DFT results

| crystal | symmetry | functional | remark | result |
|---|---|---|---|---|
| MgBeI4 | I222 | r²SCAN+rVV10 | - | unit cell volume 454.7 Å³; number of atoms in the cell 12 |
| TiSSe | P63mc | GFN1-xTB (tight binding) | doubtful: it relaxed to a cell whose proportions differ from the given one's by over 8% | cell volume V (Z = 2) 108.4 Å³ |
| ZnPd3 | P6_3/mmc | r2SCAN meta-GGA | - | unit cell volume 116.5 Å³; number of formula units Z 2 |
| KLaHfTiO6 | F-43m | r²SCAN+D3(BJ)-ATM | - | cell volume V (Z = 4) 510.1 Å³ |
| Cs2CaI2Cl2 | I4/mmm | DFT (PBEsol) | - | cell volume V 628.5 Å³; number of atoms in the cell 14 |
| Fe2Co5Ni3 | P3m1 | r2SCAN meta-GGA | - | conventional cell volume 108.8 Å³; number of atoms in the cell 10; volume per atom 10.88 Å³ |
| Ti6CN | P-31c | r2SCAN meta-GGA | - | volume of the unit cell (16 atoms) 225.6 Å³ |
| Cu8Al | I4/mmm | DFT (PBEsol) | - | volume of the unit cell 209.0 Å³; number of formula units Z 2 |
| K2PbSSe | P2_1/m | HSE06 hybrid DFT | - | conventional cell volume (Z = 2) 370.3 Å³ |
| UPtGa | P-62m | SOGGA | - | cell volume V 165.8 Å³; number of atoms in the cell 9 |
| Ca4N2BrI | R-3m | DFT-LDA | - | volume of the unit cell (hexagonal axes) 483.9 Å³; number of formula units Z 3; volume per atom 20.16 Å³ |
| TiNbSi4 | C2/m | r2SCAN meta-GGA | - | volume of the unit cell (Z = 4) 349.7 Å³; volume per atom 14.57 Å³ |